DFT results

Calculations on the arsenic interstitial in wolframite-type ScNbO$_4$ with DFT (r2SCAN) (remark: with one Nb atom pushed out of its site) yield a partial atomic volume of a single added As atom of 23.0 Å^3.